{"compound": "Mg2BaO3", "space_group": "P-3m1, #164", "method": "DFT (PBEsol)", "unit cell volume [Å³]": 76.32, "number of formula units Z": 1}
{"compound": "Ga8Te3Se", "space_group": "Amm2, #38", "method": "r2SCAN meta-GGA", "unit cell volume [Å³]": 572.3, "number of formula units Z": 2}
{"compound": "WZrGe2Si2", "space_group": "C2, #5", "method": "DFT (PBE)", "unit cell volume (12 atoms) [Å³]": 193.8}
{"compound": "CrMgCuTe3", "space_group": "C2/m, #12", "method": "r2SCAN+rVV10", "unit cell volume [Å³]": 582.5, "number of formula units Z": 4, "volume per atom [Å³]": 24.27}
{"compound": "Li5PO", "space_group": "F-43m", "method": "PET-OMat-S (machine-learned potential)", "unit cell volume [Å³]": 412.5, "number of atoms in the cell": 28}
{"compound": "Fe3Li4Ge", "space_group": "R32, #155", "method": "DFT (PBE)", "unit cell volume (hexagonal axes, 48 atoms) [Å³]": 686.4}
{"compound": "PbSc2CuO6", "space_group": "P-6m2, #187", "method": "MACE-MPA-0 (machine-learned potential)", "unit cell volume [Å³]": 128.4, "number of atoms in the cell": 10}
{"compound": "MoW3Si8", "space_group": "P4/mmm, #123", "method": "PET-OMAD-S (machine-learned potential)", "unit cell volume [Å³]": 160.2, "number of formula units Z": 1}
{"compound": "SrAu2O4", "space_group": "I41/a", "method": "r2SCAN meta-GGA", "unit cell volume [Å³]": 393.1, "number of atoms in the cell": 28}
{"compound": "CrCsP2S7", "space_group": "C2, #5", "method": "r2SCAN meta-GGA", "unit cell volume (Z = 2) [Å³]": 575.3, "volume per atom [Å³]": 26.15}
{"compound": "VNaS2", "space_group": "P-3m1, #164", "method": "MACE-MPA-0 (machine-learned potential)", "unit cell volume [Å³]": 72.10, "number of atoms in the cell": 4, "volume per atom [Å³]": 18.02}
{"compound": "TiFeRhSn", "space_group": "F-43m", "method": "r2SCAN meta-GGA", "unit cell volume (Z = 4) [Å³]": 240.6}